DFT results

crystal  space group  method  convex hull distance ΔE_hull [meV atom⁻¹]  cohesive energy (E_coh) [eV atom⁻¹]  D(E_F) [per eV per atom]  bare electronic specific heat coefficient γ [mJ/(mol K²)]  crystal density [g/cm^3]  formation energy E_f calculated with spin–orbit coupling (SOC) [eV atom⁻¹]
Y2Cu3Au  Fmmm  DFT (r2SCAN)  47  4.31  0.52  7.32  8.18  -0.433
tetragonal Ga₅FeHf  P4/mmm  DFT (r2SCAN)  13  3.88  0.36  5.95  8.66  -0.271